Computed values

tetragonal Nb2ScKO6 (space group I-42m) was studied in MACE-MPA-0 (machine-learned potential), where its volume of the conventional unit cell equals 250.5 Å³ and its number of atoms in the cell equals 20.

orthorhombic InS was studied in r²SCAN, where its cell volume V (8 atoms) equals 198.7 Å³.

Within GGA-PBEsol, tetragonal Ti2PbBaO6 (space group P4mm) is found to have a volume of the unit cell (10 atoms) of 124.6 Å³ and a volume per atom of 12.46 Å³.

hexagonal InTi4C2Sb (space group P-6m2) was studied in PET-MAD-S 1.6 (machine-learned potential), where its volume of the unit cell (Z = 1) equals 119.6 Å³.

Sr10Al4Si6O (space group Immm) was studied in r²SCAN, where its volume of the unit cell equals 1189 Å³ and its number of atoms in the cell equals 42.

Within r²SCAN, cubic PtMnLiSi (space group F-43m) is found to have a unit cell volume of 215.4 Å³, a number of atoms in the cell of 16 and a volume per atom of 13.46 Å³.

KAgBr4 (space group I4/mcm) was studied in r²SCAN+rVV10, where its unit cell volume equals 770.4 Å³ and its number of formula units Z equals 4.

rhombohedral B5N3Sb2 (space group R3m) was studied in GGA-PBEsol, where its volume of the conventional unit cell (hexagonal axes) equals 310.3 Å³, its number of formula units Z equals 3 and its volume per atom equals 10.34 Å³.